Computed values

triclinic C₁₄H₂₆CdN₂O₁₂ (space group P-1) by r2SCAN+rVV10 -> principal EFG component V_zz at the N site -7.36 ×10²¹ V/m², η of the EFG at N 0.21, N quadrupolar coupling magnitude 3.64 MHz, maximum nitrogen nuclear quadrupole resonance (NQR) frequency 2.92 MHz, principal EFG component V_zz at the Cd site 7.48 ×10²¹ V/m², η of the EFG at Cd 0.66
melt-quenched amorphous (SnO₂)₀.₇₄₂(In₂O₃)₀.₂₅₈ by r2SCAN+rVV10 (remark: a learned potential made the glass) -> electronic contribution to the dielectric constant 4.33, zero-frequency dielectric constant 15.1
monoclinic ordered In₀.₅Ga₁.₅O₃ (space group Cm) by DFT (r2SCAN) -> RMS atomic displacement (O, a axis, 298 K) 0.088 angstrom, rms vibrational amplitude of O in the b direction at 298 K 0.078 angstrom, rms vibrational amplitude of oxygen in the c direction at 298 K 0.093 angstrom
monoclinic HI (hydrogen iodide) (space group C2/c) by r2SCAN+rVV10 -> electron effective mass at 2° from c* 2.6 mₑ, electron effective mass perpendicular to that direction 0.39 mₑ
tetragonal ZnTa₂O₆ (zinc tantalate) (space group P4₂/mnm), (001) surface plane, terminated by half a layer of ZnO₂ over Ta by DFT (r2SCAN) -> vertical relaxation of surface zinc (negative towards the centre of the slab) 0.05 angstrom, vertical relaxation of surface oxygen (negative towards the centre of the slab) 0.07 angstrom
tetragonal Ti₂FePdPt₂Al₂ (space group P-4m2) by DFT (r2SCAN) -> principal EFG component V_zz at the Ti site -0.54 ×10²¹ V/m², η of the EFG at Ti 0.23, Ti quadrupolar coupling magnitude 3.20 MHz, maximum titanium nuclear quadrupole resonance (NQR) frequency 0.683 MHz, principal EFG component V_zz at the Fe site 0.00 ×10²¹ V/m², principal EFG component V_zz at the Pd site 0.94 ×10²¹ V/m²
rhombohedral Hf₂SnN (space group R-3m), keeping the Ti₂SnN lattice by hybrid DFT (HSE06) -> lowest Γ-point phonon frequency excluding acoustic modes (imaginary reported as negative) 123.1 cm⁻¹
rhombohedral K₂Sn(SO₄)₂ (space group R-3m) by DFT (r2SCAN) -> average Bader volume of K 17.6 Å^3, average Bader volume of Sn 19.2 Å^3, average Bader volume of S 3.5 Å^3, average Bader volume of O 14.7 Å^3
orthorhombic dimanganese boride (space group Fddd), neutral manganese vacancy, at (0.12, 0.29, 0.12), Wyckoff 16f, μ_Mn at the Mn-rich limit by DFT (r2SCAN) -> formation energy without structural relaxation 2.82 eV, change in total magnetic moment 5.8 μB
monoclinic Sr₂Pt₂Au (space group C2/c) by DFT (r2SCAN) -> volume 23.7 Å³/atom
rhombohedral ordered SnS₀.₂Se₀.₄Te₀.₄ (space group R-3m) by DFT (r2SCAN) -> lowest Γ-point phonon frequency excluding acoustic modes (imaginary reported as negative) -68.96 cm⁻¹
Tl2MnSnF6 (space group R-3) by r2SCAN+U -> mean Bader effective charge Q_B of Tl 0.86 e, mean Bader effective charge Q_B of Mn 1.65 e, mean Bader effective charge Q_B of Sn 1.65 e, mean Bader effective charge Q_B of F -0.84 e
cubic AcMnGa₃ (space group Pm-3m), double counting: fixed, bands: pbesol, kelvin: 600 by PBEsol+DMFT at 600 K with a fixed double counting -> magnetic-ion PDOS normalized to the total DOS at the poorer DMFT gap edge (0 when the gap is absent or determined by a wide band) 0.00 %
Ca2CdO3 (space group Immm), (001) surface, 10.0 Å film by DFT (r2SCAN) -> calculated smallest direct gap 1.897 eV
Ca2Mg3Cu (space group R-3m) by AM05 -> calculated band-gap energy 0.00 eV
zinc-blende ZnS, at a temperature of 600 K by DFT (r2SCAN) -> frequency ω at which the normalized cumulative κ_L reaches 50% 56 cm⁻¹, frequency ω at which the normalized cumulative κ_L reaches 90% 108 cm⁻¹